Simulation summary

[r²SCAN+rVV10] monoclinic Hg2Sb3Cl in C2/c, 121Sb Mössbauer effect: mean isomer shift against InSb = -1.53 mm/s